{"formula": "Hf2ZrSb", "sg": "I-4, No. 82", "xc": "r²SCAN", "total magnetic moment [μB/formula unit]": 0.00}
{"formula": "Na3CrO4", "sg": "I-42m", "xc": "PBEsol", "net magnetic moment [μB per formula unit]": 1.00}
{"formula": "SrMg2Si2O7", "sg": "C2/c, No. 15", "xc": "r²SCAN", "total magnetic moment [μB/formula unit]": 0.00}
{"formula": "D019 MoCo3", "sg": "P6_3/mmc, No. 194", "xc": "PBEsol", "remark": "other calculations of this phase find no net moment", "total spin moment per formula unit [μB]": 0.76}